Calculated properties

| Crystal | Symmetry | Functional | Result |
|---|---|---|---|
| Ra₂La₄CuPtO₁₀ | Cmmm | r2SCAN+U | mean Bader charge (Ra) 1.58 e; mean Bader charge (La) 2.08 e; mean Bader charge (Cu) 1.00 e; mean Bader charge (Pt) 0.69 e; mean Bader charge (O) -1.32 e |
| BiRhTiO₆ | P312 | DFT (r2SCAN) | magnetic moment 0.00 μB/atom |